Within DFT (PBE), AuCu3-type ScIn3 (Pm-3m) is found to have an electronic density of states near the Fermi level (within about 0.2 eV) of 0.491 states/eV per atom.

Hf2CoRhAs2 (#160) was studied in DFT (r2SCAN), where its atomic volume equals 17.2 Å3/atom.

KAuTe (#63) was studied in hybrid DFT (HSE06), where its computed band gap equals 2.54 eV.

NiV4S8 (#2) (double counting: fixed, kelvin: 600) was studied in PBEsol+DMFT at 600 K with a fixed double counting, paramagnetic, where its paramagnetic DMFT band gap equals 0.0 eV, its ratio of the DMFT effective mass to the band mass equals 1.9, its DMFT Sommerfeld coefficient per mole of formula units equals 74.5 mJ/(mol K²), its largest long-lived local moment of the paramagnet along a single axis from dynamical mean-field theory equals 0.9 μB and its largest single-axis instantaneous local moment from dynamical mean-field theory equals 1.98 μB.

Within EAM (force field), L10 AuCu (P4/mmm) (+1% biaxial strain in the (001) plane) (remark: without LO-TO splitting) is found to have a maximum zone-center phonon frequency (no LO-TO splitting) of 198 cm⁻¹.

Within DFT (r2SCAN), Mo2IrCu (#25) is found to have an E_f of -0.05 eV atom⁻¹.

MoFe2B2 (#26) was studied in a learned potential, quasi-harmonic to first order, on a structure that the potential relaxed and DFT didn't, where its orientationally averaged coefficient of linear thermal expansion α at 300 K from a machine-learned interatomic potential equals 6.5 ppm/°C, its MLIP-predicted mean CLTE, 300 K to 1000 K equals 7.7 ppm/°C, its Grüneisen γ (300 K, ML potential) equals 1.42, its thermal pressure coefficient αK_T at 300 K (MLIP) equals 4.77 MPa/K, its a-axis CTE at 300 K (MLIP) equals 7.9 ppm/°C and its linear thermal expansion coefficient along the b axis at 300 K from a machine-learned potential equals 5.6 ppm/°C.

Fe5CoGa2 (#38) was studied in DFT (r2SCAN), where its E_f equals -0.10 eV atom⁻¹.

Within DFT (r2SCAN), Sc2MnRh5B2 (#127) (remark: the magnetic order is undecided) is found to have a magnetic moment of 0.42 μB per atom.

Within DFT (r2SCAN), KBaFe4P4 (#65) is found to have an E_f of -0.66 eV atom⁻¹.

AgAl4 (#194) was studied in r2SCAN+rVV10, where its intraband plasma frequency maximised over crystal directions equals 8.68 eV and its plasma frequency anisotropy (ωp,max − ωp,min) equals 1.12 eV.

half-Heusler HfPdSn was studied in DFT (PBEsol), where its conduction-band effective mass equals 0.49 m_e.